First-principles data

According to r2SCAN, pyrite-type MgSe2 (space group Pa-3) has a magnetic moment per atom of 0.00 μ_B/atom.
According to r2SCAN+U, Sr5Fe3F19 (space group Cc) has a magnetic moment per atom of 0.00 μ_B/atom.